First-principles data

Mn10Sn3Si3 (space group P-62m) by r2SCAN -> magnetic moment 1.95 μB/atom
Zr<sub>6</sub>Ga<sub>2</sub>Al (space group P-62m, #189) by r2SCAN -> magnetic moment 0.00 μB/atom
SrRuIrO<sub>6</sub> (space group P312, #149) by r2SCAN -> magnetic moment 0.00 μB/atom
KCrO<sub>2</sub> (space group P6<sub>3</sub>/mmc, #194) by r²SCAN+U -> magnetic moment 0.00 μB/atom
Ba<sub>2</sub>SnS<sub>3</sub>F<sub>2</sub> (space group Pnma, #62) by r2SCAN -> magnetic moment 0.00 μB/atom
Mn<sub>6</sub>CoRu (space group Cmmm, #65) by r2SCAN -> magnetic moment 1.11 μB/atom
Cu2CdSnSeS3 (space group Cm) by HSEsol -> magnetic moment 0.00 μB/atom
Zr<sub>2</sub>VSe<sub>4</sub> (space group C2/m, #12) by r2SCAN -> magnetic moment 0.00 μB/atom
TiNbIr<sub>2</sub> (space group P4/mmm, #123) by r2SCAN -> magnetic moment 0.00 μB/atom
C<sub>12</sub>H<sub>14</sub>CoN<sub>4</sub>O<sub>4</sub>S<sub>2</sub> (space group P-1, #2) by r²SCAN+rVV10 -> magnetic moment 0.08 μB/atom
Cd2ZnSe2S (space group Cm) by r2SCAN -> magnetic moment 0.00 μB/atom
C<sub>6</sub>H<sub>8</sub>MnN<sub>8</sub>O<sub>4</sub> (space group Pnnm, #58) by r²SCAN+rVV10 -> magnetic moment 0.00 μB/atom
NbVRh<sub>2</sub>Pt<sub>2</sub>Zn<sub>2</sub> (space group C222, #21) by SOGGA -> magnetic moment 0.06 μB/atom
SrNi<sub>3</sub>Pd<sub>4</sub>O<sub>12</sub> (space group Im-3, #204) by r²SCAN+U -> magnetic moment 0.29 μB/atom
CdNiPuO6 (space group C2/c) by r²SCAN+U -> magnetic moment 0.00 μB/atom
Sc<sub>2</sub>CrIr<sub>9</sub> (space group P4/mmm, #123) by vdW-DF2 -> magnetic moment 0.02 μB/atom
NiCu (space group Pm-3m, #221) by PBEsol -> magnetic moment 0.10 μB/atom
RbAg<sub>3</sub>Au<sub>2</sub> (space group P6/mmm, #191) by r2SCAN -> magnetic moment 0.00 μB/atom
Sr<sub>8</sub>TiRuO<sub>12</sub> (space group R-3, #148) by PBEsol -> magnetic moment 0.09 μB/atom
ZrMn<sub>4</sub>Al<sub>8</sub> (space group I4/mmm, #139) by r2SCAN -> magnetic moment 0.74 μB/atom
SrSc<sub>4</sub>Mg<sub>5</sub> (space group P4/mmm, #123) by r2SCAN -> magnetic moment 0.05 μB/atom
ordered Rb<sub>0.5</sub>Li<sub>0.5</sub>PuSe<sub>2</sub> (space group Cmcm, #63) by r²SCAN+rVV10 -> magnetic moment 0.00 μB/atom
Gd2Ru4Ge5 (space group Cmcm) by PBE+U -> magnetic moment 0.00 μB/atom
HfNi6Al6 (space group Immm) by r2SCAN -> magnetic moment 0.06 μB/atom
Tl2HgPdF6 (space group Fm-3m) by r2SCAN -> magnetic moment 0.00 μB/atom
Ca<sub>2</sub>O<sub>6</sub>RuSn (space group P2<sub>1</sub>/c) by r2SCAN -> magnetic moment 0.00 μB/atom
CuAlGeSe<sub>4</sub> (space group I-4, #82) by r2SCAN -> magnetic moment 0.00 μB/atom
CsGdZnTe3 (space group Cmcm) by PBEsol (remark: in its own antiferromagnetic order) -> magnetic moment 0.00 μB/atom
Eu3Si2S8 (space group R-3c) by r2SCAN -> magnetic moment 1.46 μB/atom
ordered Ba<sub>0.25</sub>Ca<sub>5.75</sub>SnO<sub>8</sub> (space group Cmmm, #65) by r²SCANh -> magnetic moment 0.00 μB/atom
Hf<sub>4</sub>CoPd (space group P4/mcc, #124) by r2SCAN -> magnetic moment 0.00 μB/atom
BaAl<sub>3</sub>Si (space group I4mm, #107) by r²SCAN+rVV10 -> magnetic moment 0.00 μB/atom